Crystal; Space group; Functional; Phonon mean free path at 50% cumulative lattice thermal conductivity at 300 K (BTE, r2SCAN) [nm]; Γ_4ph/Γ_total of heat-carrying phonons at 300 K (r2SCAN, BTE) [%]
Ge2 Te3; P-31m, No. 162; r2SCAN+rVV10; 31.0; 5.8
Ga1 P1 Y2; Cmcm, No. 63; r2SCAN; 34.1; 7.8